First-principles data

## WMoS₄ (space group Cm, No. 8), sheet, 1 layer
PET-MAD-S 1.6+D3(BJ) (machine-learned potential) results
cleaving energy: 0.51 J/m^2

## graphite (C) (space group P63/mmc), sheet, 1 layer
rev-vdW-DF2 results
cleaving energy: 0.35 J/m^2

## WSSe (space group R3m, No. 160), sheet, 2 layers
DFT-LDA results
cleaving energy: 0.24 J/m^2

## Ga6TeSe5 (space group Cm), sheet, 1 layer
r²SCAN+D3(BJ) results
remark: doubtful
cleaving energy: 0.26 J/m^2

## delta-CdI₂O₆, sheet, 2 layers
SevenNet-0+D3(BJ) (machine-learned potential) results
cleaving energy: 0.86 J/m^2

## PbSnS2 (space group Amm2), sheet, 2 layers
r²SCAN+rVV10 results
cleaving energy: 0.59 J/m^2

## MnNiCl₂I₂ (space group Cm, No. 8), sheet, 2 layers
rev-vdW-DF2 results
cleaving energy: 0.25 J/m^2

## W₃S₅Te (space group Cm, No. 8), sheet, 1 layer
PBE+D3(BJ) results
cleaving energy: 0.55 J/m^2